* HfPdAuGa in F-43m, 197Au Mössbauer spectrum: r2SCAN Au quadrupole splitting 0.00 mm/s